Computed values

r²SCAN run on YScZrO5 in P-1 finished: mass density = 5.00 g/cm³, ΔE vs. competing phases = 28 meV atom⁻¹, atomisation energy per atom = 7.32 eV atom⁻¹
r2SCAN shifted to the HSE06 gap+SOC run on Bi2(SO4)3 in No. 15 finished: energy at which direct absorption first reaches 1 per micrometre = 4.61 eV, calculated blueshift of the absorption onset from the bandgap = 0.08 eV, energy at which direct absorption first reaches 10 per micrometre = 4.80 eV, direct absorption coefficient at 589 nm = 0.00 per μm, ideal solar conversion efficiency of a 0.5 micron thick PV cell without phonon-assisted absorption = 0.0 %
r²SCAN run on ScCuSn in No. 186 finished: V_zz(Sc) = -0.85 ×10²¹ V/m², η of the EFG at Sc = 0.00, magnitude of the Sc quadrupole coupling constant = 4.50 MHz, maximum scandium nuclear quadrupole resonance (NQR) frequency = 0.964 MHz, V_zz(Cu) = -0.35 ×10²¹ V/m², η of the EFG at Cu = 0.00
GGA-PBEsol run on VRh6In in No. 123 finished: elastic modulus C33 = 340.1 GPa, elastic modulus C44 = 137.6 GPa, Voigt-Reuss-Hill Poisson ratio ν_VRH = 0.298, longitudinal sound speed in the polycrystalline material = 5.888 km/s, polycrystalline transverse sound velocity = 3.159 km/s, Debye temperature Θ_D from the average sound velocity = 435.3 K
r²SCAN run on BaAuZn2 in No. 160 finished: average atomic basin volume of barium from Bader analysis = 31.0 Å^3, average atomic basin volume of gold from Bader analysis = 29.3 Å^3, average atomic basin volume of zinc from Bader analysis = 20.4 Å^3
r2SCAN+U run on MgCr2Ge4O12 in No. 5 finished: volume dependence of the magnetic moment, ∂ln m/∂ln V = 0.10, K = 116 GPa
r2SCAN+rVV10 shifted to the HSE06 gap run on Rb2NaPuCl6 in P21/c finished: energy at which direct absorption first reaches 1 per micrometre = 6.05 eV, calculated blueshift of the absorption onset from the bandgap = 2.33 eV, energy at which direct absorption first reaches 10 per micrometre = 6.29 eV, direct absorption coefficient at 589 nm = 0.00 per μm, ideal solar conversion efficiency of a 0.5 micron thick PV cell without phonon-assisted absorption = 0.0 %
r2SCAN+rVV10 run on hexagonal SrCuAs(10-10)/tetragonal BaO2(001) interface finished: work of separation W_sep = 0.494 J/m^2, d_min (film–substrate) = 2.01 angstrom, potential step due to the interface dipole = 0.814 eV
r2SCAN+U run on Li2NiZrO4 in I-4m2 finished: V_zz(Ni) = 0.93 ×10²¹ V/m², η of the EFG at Ni = 0.00, magnitude of the Ni quadrupole coupling constant = 3.63 MHz, maximum nickel nuclear quadrupole resonance (NQR) frequency = 1.82 MHz, V_zz(Zr) = -7.13 ×10²¹ V/m², η of the EFG at Zr = 0.00
r2SCAN+rVV10 run on Co2TaTe3 in No. 11 finished: average QTAIM charge of Co = -0.04 e, average QTAIM charge of Ta = 1.33 e, average QTAIM charge of Te = -0.42 e
r²SCAN run on LiPt3O6 in No. 65 (remark: the magnetic order is undecided) finished: maximum local moment m_max = 0.18 μ_B, magnetization = 0.06 T, abs(P(E_F)) = 53 %, ferromagnetic stabilization energy relative to the lowest competing magnetic order = 0.6 meV per magnetic atom
r²SCAN run on AgCuGa2O4 in P-6m2, at 300 K finished: a-axis κ_ph within one 100 nm crystallite = 13 W/m-K, lattice thermal conductivity along the b axis within a single 100 nm grain = 13 W/m-K, phonon thermal conductivity in the c direction inside one 100 nm grain = 13 W/m-K
r²SCAN run on AuZn7 in No. 225 finished: average atomic basin volume of gold from Bader analysis = 20.4 Å^3, average atomic basin volume of zinc from Bader analysis = 13.8 Å^3
PET-OMAD-S (machine-learned potential) run on Pb5ZnSeTe5 in No. 156 (remark: without LO-TO splitting) finished: highest phonon wavenumber at q = 0 (without LO–TO splitting) = 130 cm-1
HSE06+BSE run on Lu2NbVO8 in No. 5 (remark: doubtful) finished: binding energy E_bind of the lowest momentum-direct exciton = 0.769 eV
SevenNet-l3i5 (machine-learned potential) run on CrB in No. 63, [100]–[010] shear strain: +2.4% finished: lowest optical-branch frequency at the BZ center (negative for an imaginary mode) = 194.7 cm-1
r2SCAN+rVV10 run on SnSbS2Br in No. 11 finished: V_zz(Br) = -18.7 ×10²¹ V/m², η of the EFG at Br = 0.61, magnitude of the Br quadrupole coupling constant = 139 MHz, maximum bromine nuclear quadrupole resonance (NQR) frequency = 73.9 MHz
r2SCAN+U+rVV10 run on C4H14N2O10S2V in No. 2 finished: average QTAIM charge of N = -1.11 e, average QTAIM charge of H = 0.30 e, average QTAIM charge of V = 2.14 e, average QTAIM charge of C = 0.28 e, average QTAIM charge of O = -1.34 e, average QTAIM charge of S = 4.07 e
r2SCAN+U run on NaSrCeF6 in No. 143 finished: 5d orbital population per Ce atom (occupied states) = 0.9, occupied Ce 5d band center relative to the valence band maximum = -6.15 eV, 4f orbital population per Ce atom (occupied states) = 1.2, occupied Ce 4f band center relative to the valence band maximum = -0.31 eV, 2p orbital population per F atom (occupied states) = 5.6, occupied F 2p band center relative to the valence band maximum = -5.31 eV
r²SCAN run on Pd3PtZn in No. 15 finished: bare plasma frequency ω_pl = 3.16 eV, √⟨v_F²⟩ = 2.11 ×10⁵ m/s, electrical resistivity times electron MFP = 13.2 ×10⁻¹⁶ Ω m², min. plasma freq. = 2.60 eV, ω_p,max = 3.72 eV, ρλ product along the best axis = 10.1 ×10⁻¹⁶ Ω m²
r2SCAN+U run on MnNbO4 in C2/m finished: enthalpy of formation = -2.6 eV atom⁻¹
HSE run on Pb2AlBiO6 in No. 225 finished: mass density = 9.775 g/cm³, ⟨d_NN⟩ = 2.114 angstrom, length of lattice vector a = 7.975 angstrom, average distance from Pb to its 12 nearest neighbors = 2.820 angstrom
r²SCAN run on Sc2Se2S in No. 12 finished: rms vibrational amplitude of Sc in the a direction at 298 K = 0.090 angstrom, rms vibrational amplitude of Sc in the b direction at 298 K = 0.089 angstrom, u_rms of Sc along c at 298 K = 0.095 angstrom, rms vibrational amplitude of Se in the a direction at 298 K = 0.089 angstrom, rms vibrational amplitude of Se in the b direction at 298 K = 0.085 angstrom, u_rms of Se along c at 298 K = 0.089 angstrom
GGA-PBEsol run on RbNiF6 in No. 166 finished: enthalpy of formation = -1.7 eV atom⁻¹
r²SCAN run on Co4Zn in No. 87 finished: magnetization = 1.44 T, spin polarization ratio at the Fermi level = -54 %
r2SCAN+SOC run on CaMoO4 in I41/amd, holes (remark: The holes are so heavy that they may hop rather than move in bands, which the calculation assumes) finished: thermoelectric power (TEP) at 300 K with doping of 1e+18 per cubic centimetre = 788 uV/K, thermoelectric power (TEP) at 300 K with doping of 1e+19 per cubic centimetre = 590 uV/K, thermoelectric power (TEP) at 300 K with doping of 1e+20 per cubic centimetre = 392 uV/K, thermoelectric power (TEP) at 300 K with doping of 1e+21 per cubic centimetre = 201 uV/K
GGA-PBEsol run on MgS in No. 186, initially P63mc finished: compression modulus = 58 GPa; vs expt.: MgS (Fm-3m): bulk modulus 78.9 GPa
optB88-vdW run on Ni2In3 in No. 164, lutetium replacing indium (11-fold site), 1 out of 18 (remark: doubtful: it includes the strain energy of another functional's geometry) finished: ΔE_sub = -0.7 eV
r²SCAN run on Sr2Pt2Ga in No. 15 finished: average atomic basin volume of strontium from Bader analysis = 19.1 Å^3, average atomic basin volume of platinum from Bader analysis = 28.8 Å^3, average atomic basin volume of gallium from Bader analysis = 21.6 Å^3
r²SCAN run on La2PdCu5 in No. 63 finished: average atomic basin volume of lanthanum from Bader analysis = 21.6 Å^3, average atomic basin volume of palladium from Bader analysis = 25.3 Å^3, average atomic basin volume of copper from Bader analysis = 15.8 Å^3
r2SCAN+rVV10 run on Nb3Ga2 in P4/mbm finished: magnetic moment = 0.0 μB per atom
r2SCAN+rVV10 with HSE06 band edges run on BiGaTe in No. 8, bismuth vacancy, 2a position (0, 0, 0), optimal growth conditions for forming this defect finished: formation energy in the +1 charge state with the Fermi level at the valence band maximum = 1.11 eV, formation energy in the 0 charge state with the Fermi level at the valence band maximum = 1.24 eV, formation energy in the -1 charge state with the Fermi level at the valence band maximum = 2.16 eV